r2SCAN+rVV10 predicts that UPd2Cs2Te4 in C2/m has a field gradient Vzz (Cs) of -7.98 ×10²¹ V/m², a field gradient's asymmetry (Cs) of 0.09, a quadrupole coupling size (Cs) of 0.662 MHz, a highest NQR line (Cs) of 0.142 MHz, a field gradient Vzz (Pd) of 6.24 ×10²¹ V/m² and a field gradient's asymmetry (Pd) of 0.87. HSE06+D3 predicts that Ge2H4O2SSe in Pc (at 2 GPa) has a lattice constant a of 5.545 Å, a lattice constant b of 6.051 Å, a lattice constant c of 8.466 Å, a density of 3.605 g/cm³, a mean distance to the nearest neighbour of 1.602 Å and a shortest distance from H to its first shell of neighbours of 1.505 Å. DFT-r2SCAN gives TiPuRa2O6 in Fm-3m an energy above hull of 30 meV/atom, a cohesive energy of 6.07 eV/atom, a density of 9.24 g/cm³ and a formation energy with spin-orbit coupling of -3.298 eV/atom. DFT-r2SCAN gives the (311) facet of Suzuki-type MgLi6Br8 a surface energy of 0.26 J/m². DFT-r2SCAN predicts that Ho2Si2O7 in P-1 (remark: 4f levels left out) has an energy above hull of 9 meV/atom and a density of 6.39 g/cm³. In the lab, it shows a density of 6110 kg/m³ (293 K). SCAN+rVV10 gives BiK3F6 in R3 an electron effective mass of 1.64 electron masses. DFT-r2SCAN predicts that AgPdTeO6 in P-31c has an electrons per atom (filled shells, Te 5p) of 1.2, a band centre from the Fermi level (filled shells, Te 5p) of -5.99 eV, an electrons per atom (filled shells, O 2p) of 4.9 and a band centre from the Fermi level (filled shells, O 2p) of -3.40 eV. r2SCAN+rVV10 predicts that Cl substituting for B in CrB-type NbB in Cmcm (1 in 14) has a substitution energy of 5.18 eV.